| Crystal | Method | Surface free energy γs [J m-2] | Clearing chemical potential [eV] | Phase-boundary distance [eV] | E_seg [eV] |
|---|---|---|---|---|---|
| Bi in Si(001) at +4% strain under Sb at Δμ = −0.25 eV | VASP (PBE) | 0.516 | -1.01 | 0.62 | -1.30 |